First-principles data

Ca2F7Lu [C2/c] was studied in r2SCAN, where its volume of the unit cell (40 atoms) equals 498.0 Å³.
BiCaIMg [P-3m1] was studied in r2SCAN+rVV10, where its volume of the conventional unit cell (Z = 2) equals 272.6 Å³ and its volume per atom equals 34.08 Å³.
MgCdHgO3 [Cmc21] was studied in PBEsol, where its unit cell volume equals 362.0 Å³ and its number of atoms in the cell equals 24.
Within LDA, AgSr5 [P4/mmm] is found to have a unit-cell volume of 236.1 Å³, a number of atoms in the cell of 6 and a volume per atom of 39.35 Å³.
Within HSE06, cubic perovskite O3PbTi is found to have a volume of the conventional unit cell of 60.35 Å³, a number of formula units Z of 1 and a volume per atom of 12.07 Å³.
AlGaP2 [P3m1] was studied in PBEsol, where its conventional cell volume equals 162.2 Å³ and its number of formula units Z equals 2.
Cs2PbSn [Ibca] was studied in r2SCAN+rVV10, where its unit cell volume equals 2936 Å³ and its number of atoms in the cell equals 64.
Within HSE06, AlCo2Ni [P4/mmm] is found to have a unit cell volume of 46.85 Å³, a number of formula units Z of 1 and a volume per atom of 11.71 Å³.